Calculated properties

When chalcopyrite CaGeN2 (wavelength: 1064) is calculated with at 1064 nm, r2SCAN carried to HSE06's gap by Miller's rule, the highest phase-matchable effective SHG coefficient at 1064 nm is 6.26 pm/V, the phase-matched figure of merit d_eff²/n³ at 1064 nm is 3.48 pm²/V², the d_powder(1064 nm) is 5.75 pm/V and the maximum SHG coefficient d for parallel pump and harmonic polarizations at 1064 nm is 7.86 pm/V.